DFT results

## K2NaNiF6(110) surface (space group I4/mmm), terminated by half a plane of K, with F beneath, from the bulk band edges
DFT-HSE06 results
valence band maximum below the vacuum level: 6.6 eV

## Ba3P2O (space group Pbam), (110) surface, ending in 2 Ba over P, from the bulk band edges
r2SCAN+rVV10 results
valence band maximum below the vacuum level: 1.9 eV

## Mg2SnSiP4 (space group I-4), (110) surface, ending in P over MgSn, from the bulk band edges
DFT-HSE06 results
valence band maximum below the vacuum level: 5.9 eV

## Sr3SiO5(100) surface (space group I4/mcm), Sr-terminated, with 2 O beneath, from the bulk band edges
DFT-HSE06 results
valence band maximum below the vacuum level: 4.4 eV

## RuGa3(111) surface (space group P4_2/mnm), terminated by 2 Ga, with Ru beneath, from the bulk band edges
DFT-HSE06 results
valence band maximum below the vacuum level: 4.6 eV

## C4H6DyFO6(110) surface (space group C2/m), O-terminated, with DyHO beneath, from the bulk band edges
DFT-HSE06 results
remark: 4f levels left out
valence band maximum below the vacuum level: 8.5 eV

## Tl2SiTe4(100) surface (space group Pnma)
r2SCAN+rVV10 results
valence band maximum below the vacuum level: 4.9 eV

## SrBr2(100) surface (space group Pnma), Br-terminated, with Br and Sr beneath, from the bulk band edges
DFT-HSE06 results
valence band maximum below the vacuum level: 7.5 eV

## Fe2Nb2O7 (space group C2/m), (010) surface, 12.1 Å film
DFT-HSE06 results
remark: doubtful: this k-mesh is coarse for a metal
valence band maximum below the vacuum level: 5.9 eV

## BaMgBiH (space group P4/nmm), (100) surface, 9.4 Å film
MS-B86bl results
valence band maximum below the vacuum level: 3.2 eV

## Na2CN2(010) surface (space group C2/m), 9.9 Å film
HISS results
valence band maximum below the vacuum level: 5.5 eV

## CaIr2P2(0001) surface (space group P3_221), Ir-terminated, with P beneath, from the bulk band edges
DFT-HSE06 results
valence band maximum below the vacuum level: 4.7 eV

## Ba9Pb16Zr6Ti2O25Se2S14(010) surface (space group Fmm2)
DFT-r2SCAN results
valence band maximum below the vacuum level: 4.2 eV

## ScBiO3(001) surface (space group P2_1/c), 15.0 Å film
DFT-r2SCAN results
valence band maximum below the vacuum level: 5.6 eV

## CsNa2Bi(110) surface (space group Fm-3m), 5.7 Å film
TM results
valence band maximum below the vacuum level: 2.1 eV

## Ag2MgF8(001) surface (space group P2_1/c), terminated by F (out of AgF), with F, Ag (out of AgF), F, F, Mg, F, F, AgF, F, F, AgF and F beneath, from the bulk band edges
DFT-r2SCAN results
valence band maximum below the vacuum level: 9.8 eV

## Ba2ZnS3(101) surface (space group Pnma), Ba-terminated, with 2 S and BaS beneath, from the bulk band edges
r2SCAN+rVV10 results
valence band maximum below the vacuum level: 3.5 eV

## Ba2NH(10-14) surface (space group R-3m), Ba-terminated, with NH beneath, from the bulk band edges
DFT-r2SCAN results
valence band maximum below the vacuum level: 2.3 eV

## CaMn2P2 (space group I4/mmm), (101) surface, ending in P over Mn, from the bulk band edges
DFT-HSE06 results
valence band maximum below the vacuum level: 5.2 eV

## Pb2ZrTiO6(110) surface (space group P4mm), ZrTiO4-terminated, with Pb2O2 beneath, from the bulk band edges
DFT-r2SCAN results
valence band maximum below the vacuum level: 5.3 eV

## SrGeO3(011) surface (space group P-1), terminated by Sr (out of SrO2), with O, 2 O (out of GeO3), O, SrGe, GeO (out of GeO3), O, Sr, 2 O (out of SrO2) and Ge2O2 beneath, from the bulk band edges
DFT-HSE06 results
valence band maximum below the vacuum level: 6.2 eV

## CuInSnS4(001) surface (space group P4_122)
r2SCAN+rVV10 results
valence band maximum below the vacuum level: 5.7 eV

## ScOBr, Lu_Sc defect in a sheet, 1 in 8
DFT-HSE06 results
remark: doubtful
valence band maximum below the vacuum level: 8.1 eV

## Ba3ZnON2(100) surface (space group P4/mmm), terminated by half a plane of Ba2O, with BaZnN2 beneath, from the bulk band edges
DFT-r2SCAN results
remark: The ionisation energy lies outside the usual range, so it may be wrong
valence band maximum below the vacuum level: 1.5 eV